cubic YSn$_{3}$
functional: DFT (r2SCAN)
volume of the unit cell (Z = 1): 103.6 Å³

Fe1 Rh4 in I4/mmm, no. 139
functional: MACE-MPA-0 (machine-learned potential)
unit cell volume: 138.7 Å³
number of atoms in the cell: 10

half-Heusler LiZnAs in F$\bar{4}$3m, no. 216
functional: SCAN
volume of the conventional unit cell: 203.5 Å³
number of atoms in the cell: 12

Co3Ni2Si10 in C2/m
functional: DFT (r2SCAN)
cell volume V: 378.4 Å³
number of formula units Z: 2

Ba2 La1 Nb1 O6 in Fm$\bar{3}$m, no. 225
functional: BLYP
unit cell volume: 694.0 Å³
number of formula units Z: 4
volume per atom: 17.35 Å³

Na1 Pt4 Sb2 in R$\bar{3}$m, no. 166
functional: SevenNet-0 (machine-learned potential)
volume of the unit cell (hexagonal axes, Z = 3): 435.8 Å³

Be4IrGa in F-43m
functional: SevenNet-0+D3(BJ) (machine-learned potential)
cell volume: 224.5 Å³
number of formula units Z: 4

Ba2SrZr3O9 in Cmmm
functional: SevenNet-0 (machine-learned potential)
unit-cell volume (30 atoms): 455.9 Å³

Ba3Mg2 in R-3
functional: DFT (r2SCAN)
conventional cell volume (hexagonal axes, 45 atoms): 2254 Å³
volume per atom: 50.08 Å³

Ca3 Mg2 in Fdd2, no. 43
functional: DFT (r2SCAN)
unit-cell volume: 1368 Å³
number of formula units Z: 8
volume per atom: 34.19 Å³

NiTiO3 in R3c
functional: rigid-ion Morse (force field)
remark: not the ground state
cell volume V (hexagonal axes): 304.8 Å³
number of atoms in the cell: 30

Cl4 Cu1 Ga1 in P$\bar{4}$2c, no. 112
functional: DFT (r2SCAN)
cell volume: 299.0 Å³
number of formula units Z: 2

Al4 As3 In3 P4 in R3m, no. 160
functional: PET-OMat-S (machine-learned potential)
volume of the conventional unit cell (hexagonal axes): 1020 Å³
number of atoms in the cell: 42

La1 N3 in C2/m, no. 12
functional: DFT (r2SCAN)
conventional cell volume: 278.6 Å³
number of atoms in the cell: 16
volume per atom: 17.41 Å³

Mg1 O6 Sn2 Zn1 in R3, no. 146
functional: DFT (PBE)
unit-cell volume (hexagonal axes): 354.6 Å³
number of formula units Z: 3

Ge1 Si14 Sn1 in Cm, no. 8
functional: PET-OMat-S (machine-learned potential)
cell volume V: 684.3 Å³
number of formula units Z: 2

NiZn4 in Im-3m
functional: PET-OMat-S (machine-learned potential)
unit cell volume: 170.2 Å³
number of formula units Z: 2

O4 Sc1 Ta1 in I$\bar{4}$m2, no. 119
functional: DFT (r2SCAN)
volume of the unit cell (12 atoms): 158.9 Å³

V2Mo2O11 in P-1
functional: DFT (r2SCAN)
unit cell volume (Z = 1): 201.6 Å³

C6O3N6 in P21
functional: HSE06+D3
unit cell volume (30 atoms): 404.7 Å³

Cd2 Mg1 S4 Zn1 in Pmmm, no. 47
functional: DFT (PBE)
unit cell volume: 153.5 Å³
number of formula units Z: 1

Pt3In7 in Im-3m
functional: MACE-MPA-0 (machine-learned potential)
conventional cell volume: 881.9 Å³
number of atoms in the cell: 40
volume per atom: 22.05 Å³

Cu1 Hf1 Ni1 Pt1 in I$\bar{4}$m2, no. 119
functional: DFT (r2SCAN)
unit-cell volume (8 atoms): 114.6 Å³
volume per atom: 14.33 Å³

perovskite KMgF$_{3}$
functional: WC
unit cell volume: 64.68 Å³
number of atoms in the cell: 5

zinc-blende AlP in F-43m
functional: GFN1-xTB (tight binding)
volume of the unit cell: 172.0 Å³
number of formula units Z: 4

Hg1 Mg2 S1 Te4 Zn2 in P1, no. 1
functional: DFT (PBEsol)
cell volume V (20 atoms): 579.6 Å³

Br4 Si1 in P$\bar{4}$3m, no. 215
functional: PET-OMat-S+D3(BJ) (machine-learned potential)
volume of the conventional unit cell (Z = 1): 177.6 Å³
volume per atom: 35.52 Å³

Ni2 Rh1 Sc4 in R$\bar{3}$m, no. 166
functional: DFT (PBEsol)
cell volume (hexagonal axes, Z = 3): 364.6 Å³

Hf2 O8 Sn1 Zr1 in R3m, no. 160
functional: DFT (PBE)
unit cell volume (hexagonal axes): 401.7 Å³
number of formula units Z: 3

Cl1 F1 H6 Si2 in P2$_{1}$, no. 4
functional: r2SCAN+D4
volume of the conventional unit cell: 301.4 Å³
number of atoms in the cell: 20

α-Ga$_{2}$O$_{3}$
functional: MACE-MPA-0+D3(BJ) (machine-learned potential)
cell volume (hexagonal axes, 30 atoms): 293.6 Å³

Ca1 Ga2 in P6$_{3}$/mmc, no. 194
functional: MACE-MPA-0 (machine-learned potential)
conventional cell volume (6 atoms): 127.1 Å³
volume per atom: 21.18 Å³